Calculated properties

* trigonal Ti2TaAl3 [P-3m1]: GGA-PBEsol unit cell volume (Z = 1) 96.19 Å³
* S [P3221]: PET-OMat-S+D3(BJ) (machine-learned potential) (remark: doubtful: it relaxed to a cell whose proportions differ from the given one's by over 8%) unit cell volume (9 atoms) 209.3 Å³
* AgAuF4 [I4/mcm]: SevenNet-l3i5 (machine-learned potential) cell volume (Z = 4) 378.4 Å³
* orthorhombic Hf2TaN [Cmmm]: HSE06 hybrid DFT unit cell volume (Z = 2) 129.8 Å³, volume per atom 16.22 Å³
* trigonal cesium hexafluoromanganate(IV) (Cs2MnF6) [P-3m1]: SevenNet-0 (machine-learned potential) unit cell volume (9 atoms) 175.6 Å³
* hexagonal TiIrGe [P-6m2]: DFT-LDA volume of the unit cell (Z = 1) 43.57 Å³
* monoclinic C8H17N5O5Zn [C2]: r²SCAN+rVV10 cell volume V (Z = 4) 1202 Å³
* monoclinic PtGeSe [P21/c]: r2SCAN meta-GGA conventional cell volume 230.6 Å³, number of atoms in the cell 12
* InP3 [R-3m]: r²SCAN+rVV10 unit cell volume (hexagonal axes) 481.0 Å³, number of formula units Z 6
* hexagonal Be3Sn [P-6m2]: PET-OMAD-S (machine-learned potential) unit cell volume (Z = 1) 55.99 Å³
* triclinic C18H16Cl4N2O2 [P-1]: r²SCAN+rVV10 volume of the unit cell 436.0 Å³, number of formula units Z 1
* rhombohedral Cs2BiPb3 [R-3m]: r2SCAN meta-GGA volume of the unit cell (hexagonal axes) 700.8 Å³, number of formula units Z 3